Pt2 Sr1 Zn2 Zr1 [P-3m1] by DFT (r2SCAN) => Drude plasma frequency 4.59 eV, root-mean-square Fermi velocity 5.18 ×10⁵ m/s, ρ<sub>0λ</sub> product 13.4 ×10⁻¹⁶ Ω m², plasma frequency along the direction where it is lowest 2.43 eV, largest principal plasma frequency 5.35 eV, product of resistivity and electron mean free path along the most favourable axis 10.3 ×10⁻¹⁶ Ω m²